Computed values

1. BaPuV2O8 (space group C2/m): r2SCAN+U spontaneous magnetization 0.23 T
2. Ba$_2$RhPdSn$_4$ (space group Amm2), (100) in-plane biaxial strain of -1.5%: GGA-PBEsol (remark: doubtful: the k-mesh, or the interpolation on it, may be too coarse) DOS within ~0.2 eV of E$_F$ 0.437 states/eV per atom
3. ordered Na$_2$AuAs$_{0.5}$P$_{0.5}$ (space group Amm2): r²SCAN mean Bader atomic volume of sodium 10.1 Å³, mean Bader atomic volume of gold 31.1 Å³, mean Bader atomic volume of arsenic 37.7 Å³, mean Bader atomic volume of phosphorus 34.9 Å³
4. PtTe2I (space group C2/m): r2SCAN+rVV10 mean Bader atomic volume of platinum 21.4 Å³, mean Bader atomic volume of tellurium 25.9 Å³, mean Bader atomic volume of iodine 38.1 Å³
5. V$_{0.5}$Zr$_{0.5}$N (space group Fm$\bar{3}$m), disordered solid solution: r²SCAN average nearest-neighbor distance d(V–N) 2.20 Å, average nearest-neighbor distance d(Zr–N) 2.23 Å
6. P$\bar{3}$m1 PdTe$_2$ (0001)/Ia$\bar{3}$ Dy$_2$O$_3$ (110) junction: r2SCAN+rVV10 (remark: this method failed a lab check: work of separation) W$_{sep}$ 0.58 J/m2
7. Rb2Tl2PbCl6 (space group C2/m): r2SCAN+rVV10 convex hull distance ΔE$_{hull}$ 58 meV/atom, E$_{coh}$ 3.20 eV atom⁻¹, ρ 4.37 g/cm3, formation energy with SOC -1.567 eV atom⁻¹
8. Cs$_2$NaScCl$_6$ double perovskite: r2SCANh computed energy gap 5.33 eV
9. CdMnPuO$_6$ (space group P$\bar{3}$1c): r2SCAN+U E$_f$ -2.02 eV atom⁻¹
10. ordered Ga$_{0.5}$Al$_{0.5}$P (space group R3m), point defect Va$_{P}$, 3a site at (0, 0, 0.62): r2SCAN with HSE06 band edges (remark: further charges may be stable) ZPL energy for hole capture by the 0 charge state 1.21 eV, lattice relaxation energy for hole capture by the 0 charge state 0.42 eV, average phonon energy for hole capture in charge state 0 22 meV, lower bound on the Huang–Rhys factor S for hole capture in charge state 0 19.5, ΔE$_b$ (classical, nonradiative hole capture, q = 0) 0.37 eV, luminescence peak if a centre of charge 0 captures a hole radiatively 0.79 eV
11. Be2C (space group Fm-3m): B3LYP computed energy gap 2.74 eV
12. NaZn$_2$AlSe$_4$ (space group I$\bar{4}$2m): r2SCAN+rVV10 absolute value of the nuclear quadrupole coupling constant of zinc 6.69 MHz, Zn NQR frequency ν$_{NQR}$ (highest line) 2.01 MHz, principal EFG component V$_{zz}$ at the Al site -0.66 ×10²¹ V/m², electric field gradient asymmetry η at the aluminum nucleus 0.00, absolute value of the nuclear quadrupole coupling constant of aluminum 2.35 MHz, Al NQR frequency ν$_{NQR}$ (highest line) 0.704 MHz